Q: What does r²SCAN give for SrFeN3 in Cmcm, #63?
A: The electron effective mass is 1.20 electron masses.

Q: What does HSE06 + spin-orbit coupling give for hole carriers in BiInWO6 in P-31c, #163?
A: The highest power factor over relaxation time (300 K) is 4.4 ×10¹⁰ W/(m K² s), the highest power factor over relaxation time (600 K) is 12 ×10¹⁰ W/(m K² s) and the highest power factor over relaxation time (900 K) is 20 ×10¹⁰ W/(m K² s).

Q: What does r²SCAN+rVV10 give for CsFeScSe3 in Cmcm, #63?
A: The formation energy is -1.39 eV per atom.

Q: What does PET-MAD-S 1.6 (machine-learned potential) give for Ra2LuMoO6 in Fm-3m, #225?
A: The shear modulus (Hill average) is 68.83 GPa, the Young's modulus (Hill average) is 173.4 GPa, the elastic constant C11 is 226.3 GPa, the elastic constant C12 is 67.15 GPa, the elastic constant C44 is 62.47 GPa and the Poisson's ratio (Hill average) is 0.260.

Q: What does r²SCAN give for LuFe2B2 in I4/mmm, #139?
A: The mean interband ε2 from 800 to 2500 nm is 31.

Task: estimate the r²SCAN result for Cs3NaOs2O9 in P63/mmc, #194.
Answer: mean Bader basin volume (Cs) 31.3 Å³, mean Bader basin volume (Na) 9.1 Å³, mean Bader basin volume (Os) 9.6 Å³ and mean Bader basin volume (O) 14.9 Å³

Task: estimate the HSE result for Na3Tl3CoO8 in R-3m, #166.
Answer: calculated least direct gap 1.87 eV and calculated band gap with spin-orbit coupling 1.81 eV

Task: estimate the GGA-PBEsol result for Cd2LaRh in Cmcm, #63 (uniaxial [010] strain of +2%).
Answer: density of states within about 0.2 eV of the Fermi level 0.550 states/eV per atom, energy relative to the unstrained cell 2.793 meV/atom and uniaxial stress, positive in tension 2.096 GPa